Computed values

Q: What does r²SCAN give for MgRu₂Si [Cmcm]?
A: The magnitude of e²qQ/h at the Ru site is 13.3 MHz, the Ru NQR frequency ν_NQR (highest line) is 3.94 MHz, the principal EFG component Vzz at the Si site is -3.33 ×10²¹ V/m² and the Si quadrupolar asymmetry parameter ηQ is 0.94.

Task: estimate the r²SCAN+U+rVV10 result for CsI₈MgMn₂ [R3̄].
Answer: magnitude of e²qQ/h at the Mg site 0.236 MHz, Mg NQR frequency ν_NQR (highest line) 0.071 MHz, principal EFG component Vzz at the Mn site -0.33 ×10²¹ V/m², Mn quadrupolar asymmetry parameter ηQ 0.00, magnitude of e²qQ/h at the Mn site 2.66 MHz and Mn NQR frequency ν_NQR (highest line) 0.797 MHz

Q: What does r²SCAN give for ZrPt5Sb [P4/mmm]?
A: The magnitude of e²qQ/h at the Sb site is 16.4 MHz and the Sb NQR frequency ν_NQR (highest line) is 4.93 MHz.

Q: What does r²SCAN give for AlGaHf [Cmmm]?
A: The magnitude of e²qQ/h at the Ga site is 29.7 MHz and the Ga NQR frequency ν_NQR (highest line) is 16.3 MHz.

Task: estimate the r²SCAN result for Cu₆NiPd₂ [C2/m].
Answer: magnitude of e²qQ/h at the Pd site 31.9 MHz and Pd NQR frequency ν_NQR (highest line) 8.67 MHz

Task: estimate the r²SCAN+rVV10 result for CuAu-I ordered As₂GaIn.
Answer: magnitude of e²qQ/h at the Ga site 5.51 MHz, Ga NQR frequency ν_NQR (highest line) 2.76 MHz, principal EFG component Vzz at the As site -3.22 ×10²¹ V/m², As quadrupolar asymmetry parameter ηQ 0.66, magnitude of e²qQ/h at the As site 24.2 MHz and As NQR frequency ν_NQR (highest line) 13.0 MHz

Q: What does r²SCAN+rVV10 give for As₂Ge₂NaRb [P3m1]?
A: The magnitude of e²qQ/h at the Na site is 0.222 MHz and the Na NQR frequency ν_NQR (highest line) is 0.111 MHz.

Q: What does r²SCAN+rVV10 give for NiCoMnS3 [P21/m]?
A: The magnitude of e²qQ/h at the Co site is 51.8 MHz, the Co NQR frequency ν_NQR (highest line) is 10.8 MHz, the principal EFG component Vzz at the Mn site is -1.36 ×10²¹ V/m², the Mn quadrupolar asymmetry parameter ηQ is 0.65, the magnitude of e²qQ/h at the Mn site is 10.9 MHz and the Mn NQR frequency ν_NQR (highest line) is 3.05 MHz.

Q: What does r²SCAN give for Ba₆InPdRh [P312]?
A: The magnitude of e²qQ/h at the In site is 16.0 MHz and the In NQR frequency ν_NQR (highest line) is 2.66 MHz.

Q: What does r²SCAN give for AsBa₅Ge₂ [I4/mcm]?
A: The magnitude of e²qQ/h at the As site is 32.5 MHz and the As NQR frequency ν_NQR (highest line) is 16.3 MHz.

Task: estimate the r²SCAN result for ScCoAl3 [Pnma].
Answer: magnitude of e²qQ/h at the Co site 30.4 MHz and Co NQR frequency ν_NQR (highest line) 5.84 MHz

Task: estimate the r²SCAN+rVV10 result for Hf2TiSe6 [C2/m].
Answer: magnitude of e²qQ/h at the Ti site 10.2 MHz and Ti NQR frequency ν_NQR (highest line) 2.18 MHz

Q: What does r²SCAN give for Cu₂GaSiSr [Imm2]?
A: The magnitude of e²qQ/h at the Ga site is 13.0 MHz, the Ga NQR frequency ν_NQR (highest line) is 6.51 MHz, the principal EFG component Vzz at the Si site is -1.68 ×10²¹ V/m² and the Si quadrupolar asymmetry parameter ηQ is 0.18.

Q: What does r²SCAN give for Na2CaHfH8 [I-4]?
A: The magnitude of e²qQ/h at the Hf site is 1552 MHz and the Hf NQR frequency ν_NQR (highest line) is 333 MHz.

Task: estimate the r²SCAN result for CsCuLu₂S₄ [Cmcm].
Answer: magnitude of e²qQ/h at the Lu site 292 MHz, Lu NQR frequency ν_NQR (highest line) 61.1 MHz, principal EFG component Vzz at the Cu site -3.40 ×10²¹ V/m², Cu quadrupolar asymmetry parameter ηQ 0.45, magnitude of e²qQ/h at the Cu site 18.1 MHz and Cu NQR frequency ν_NQR (highest line) 9.33 MHz

Task: estimate the r²SCAN result for CoHf₄Si [I422].
Answer: magnitude of e²qQ/h at the Co site 14.1 MHz, Co NQR frequency ν_NQR (highest line) 3.01 MHz, principal EFG component Vzz at the Si site 2.50 ×10²¹ V/m² and Si quadrupolar asymmetry parameter ηQ 0.02

Task: estimate the r²SCAN+U+rVV10 result for F₆HfMn [C2/m].
Answer: magnitude of e²qQ/h at the Hf site 1674 MHz and Hf NQR frequency ν_NQR (highest line) 330 MHz

Q: What does r²SCAN+U give for BaNiCr2O8 [R-3]?
A: The magnitude of e²qQ/h at the Ni site is 0.309 MHz, the Ni NQR frequency ν_NQR (highest line) is 0.154 MHz, the principal EFG component Vzz at the Cr site is 2.59 ×10²¹ V/m², the Cr quadrupolar asymmetry parameter ηQ is 0.00, the magnitude of e²qQ/h at the Cr site is 9.41 MHz and the Cr NQR frequency ν_NQR (highest line) is 4.70 MHz.

Task: estimate the r²SCAN result for Ce₂NOSb [I4̄m2].
Answer: magnitude of e²qQ/h at the O site 0.177 MHz, O NQR frequency ν_NQR (highest line) 0.053 MHz, principal EFG component Vzz at the N site 0.40 ×10²¹ V/m², N quadrupolar asymmetry parameter ηQ 0.00, magnitude of e²qQ/h at the N site 0.198 MHz and N NQR frequency ν_NQR (highest line) 0.148 MHz

Task: estimate the r²SCAN+U+rVV10 result for Na2CeMnCl8 [P2/m].
Answer: magnitude of e²qQ/h at the Mn site 57.7 MHz and Mn NQR frequency ν_NQR (highest line) 17.1 MHz

Task: estimate the r²SCAN+rVV10 result for I₈MgNa₃Rb₃ [R3̄m].
Answer: magnitude of e²qQ/h at the Na site 0.506 MHz, Na NQR frequency ν_NQR (highest line) 0.256 MHz, principal EFG component Vzz at the Mg site 0.105 ×10²¹ V/m², Mg quadrupolar asymmetry parameter ηQ 0.00, magnitude of e²qQ/h at the Mg site 0.506 MHz and Mg NQR frequency ν_NQR (highest line) 0.152 MHz

Task: estimate the r²SCAN result for C₃Hf₄MoN₂ [R3̄m].
Answer: magnitude of e²qQ/h at the N site 0.248 MHz and N NQR frequency ν_NQR (highest line) 0.186 MHz

Q: What does r²SCAN give for N₂PuSr [P6₃/mmc]?
A: The magnitude of e²qQ/h at the N site is 0.627 MHz and the N NQR frequency ν_NQR (highest line) is 0.470 MHz.

Task: estimate the r²SCAN result for CsO₁₂P₃Th₂ [C2/c].
Answer: magnitude of e²qQ/h at the Th site 1703 MHz and Th NQR frequency ν_NQR (highest line) 510 MHz